DFT results

compound & functional & unit cell volume (4 atoms) [Å³] \\
\hline
fcc Ag & CHGNet 0.3.0 (machine-learned potential) & 71.95 \\